First-principles data

## KNaSeO4 (No. 82)
r²SCAN + SOC results
spin splitting of the valence band: 0.00 meV
energy separation of the spin-split conduction bands: 0.00 meV

## MgNbCuNi (No. 216)
rMS-RPBEl results
DOS within ~0.2 eV of EF: 0.470 states/eV per atom
⟨vF⟩: 2.861 10⁵ m/s

## La3Bi5O12 (No. 217)
r2SCAN results
electron effective mass: 3.20 m_e

## Y3MgCo2 (P4/mmm)
r2SCAN results
average imaginary part of the interband relative permittivity (800–2500 nm): 24